HISS run on tetragonal Nb-Cu-Sn compound Nb4CuSn (I422, No. 97) finished: unit cell volume (12 atoms) = 211.2 Å³
r2SCAN meta-GGA run on orthorhombic As4Se3 (Pnma, No. 62) finished: unit-cell volume (Z = 4) = 873.6 Å³
HSE06 hybrid DFT run on La2AlInSe4 (Pm) finished: unit cell volume (8 atoms) = 204.6 Å³
PET-OMat-S (machine-learned potential) run on L-Mg2NF finished: conventional cell volume (16 atoms) = 180.9 Å³
r2SCAN meta-GGA run on monoclinic thallium chromium protactinium oxide TlCr2PaO8 (C2/m, No. 12) finished: unit-cell volume (Z = 2) = 439.0 Å³, volume per atom = 18.29 Å³
rev-vdW-DF2 run on tetragonal protactinium antimonide PaSb2 (P4/nmm, No. 129) finished: cell volume V (6 atoms) = 162.7 Å³
DFT (PBEsol) run on MnGaO3 (P63/mmc) finished: unit cell volume = 103.7 Å³, number of atoms in the cell = 10
GFN1-xTB (tight binding) run on monoclinic lead silicide PbSi7 (Pm, No. 6) finished: cell volume V (Z = 1) = 192.5 Å³, volume per atom = 24.06 Å³
SevenNet-l3i5 (machine-learned potential) run on hexagonal ZrSiC2 (P6_3mc, No. 186) finished: unit cell volume (8 atoms) = 110.8 Å³
PET-MAD-S 1.6 (machine-learned potential) run on SrPdTe (P-6m2) finished: unit cell volume = 80.52 Å³, number of atoms in the cell = 3
vdW-DF3-opt1 run on scheelite-type CaMoO4 (I41/a) finished: conventional cell volume = 305.7 Å³, number of atoms in the cell = 24
vdW-DF3-opt1 run on tetragonal I (I4/mmm, No. 139) finished: cell volume V = 75.24 Å³, number of atoms in the cell = 2
DFT (PBEsol) run on h-ZrRuP (P-62m) finished: conventional cell volume = 134.2 Å³, number of atoms in the cell = 9
r2SCAN meta-GGA run on triclinic lanthanum titanium oxide La4Ti3O12 (P-1, No. 2) finished: unit cell volume = 498.9 Å³, number of atoms in the cell = 38, volume per atom = 13.13 Å³
DFT (PBEsol) run on orthorhombic palladium nickel silicide PdNiSi2 (Pmm2, No. 25) finished: volume of the unit cell (4 atoms) = 50.70 Å³
EAM (force field) run on cubic Ti-Au compound TiAu3 (Pm-3m, No. 221) finished: unit cell volume (4 atoms) = 70.00 Å³
PET-MAD-S 1.6 (machine-learned potential) run on cubic barium zirconium titanium oxide Ba2ZrTiO6 (Fm-3m, No. 225) finished: unit cell volume = 549.1 Å³, number of atoms in the cell = 40
SCAN run on tetragonal Hf3NbC2N2 (P4mm, No. 99) finished: unit-cell volume = 93.05 Å³, number of atoms in the cell = 8, volume per atom = 11.63 Å³
PET-OMat-S (machine-learned potential) run on tetragonal Mn-Co compound Mn8Co (I4/mmm, No. 139) (remark: not the ground state) finished: cell volume (Z = 2) = 200.5 Å³
DFT (PBEsol) run on CeRhCd2In3 (P-4m2) finished: unit cell volume (7 atoms) = 157.3 Å³
r2SCAN meta-GGA run on monoclinic Ir-Ga compound Ir2Ga9 (Pc, No. 7) finished: unit cell volume (Z = 2) = 360.8 Å³
MEAM (force field) run on trigonal Fe-Co-Ni compound Fe2CoNi3 (P-3m1, No. 164) finished: unit cell volume (Z = 1) = 67.86 Å³, volume per atom = 11.31 Å³
r2SCAN meta-GGA run on hexagonal scandium osmium boride ScOs3B4 (P6_3/m, No. 176) finished: cell volume V (16 atoms) = 169.6 Å³
MACE-MPA-0 (machine-learned potential) run on rhombohedral InGaPAs (R3m, No. 160) finished: conventional cell volume (hexagonal axes) = 302.7 Å³, number of formula units Z = 3
DFT (PBEsol) run on orthorhombic ZnSiN2 (Pna21) finished: unit cell volume = 164.8 Å³, number of atoms in the cell = 16
MS2 run on zinc-blende CuF finished: cell volume (8 atoms) = 110.0 Å³, volume per atom = 13.75 Å³
r2SCAN meta-GGA run on orthorhombic Cu-Al compound Cu2Al3 (Fmmm, No. 69) finished: unit cell volume = 275.5 Å³, number of formula units Z = 4, volume per atom = 13.77 Å³
DFT-LDA run on tetragonal Fe-Co-Ni compound Fe2CoNi (P4/mmm, No. 123) finished: conventional cell volume = 42.32 Å³, number of atoms in the cell = 4
r2SCAN meta-GGA run on orthorhombic scandium palladium boride ScPdB (Cmcm, No. 63) finished: unit-cell volume = 482.0 Å³, number of atoms in the cell = 36
r2SCAN meta-GGA run on orthorhombic silver magnesium chloride Ag2MgCl4 (Cmmm, No. 65) finished: unit-cell volume = 329.7 Å³, number of formula units Z = 2
PET-MAD-S 1.6 (machine-learned potential) run on monoclinic Hf2SeTe3 (Pm, No. 6) finished: cell volume = 185.4 Å³, number of formula units Z = 1
DFT (PBEsol) run on monoclinic In2Ga2AlAs3P2 (Cm, No. 8) finished: cell volume V = 473.1 Å³, number of formula units Z = 2, volume per atom = 23.65 Å³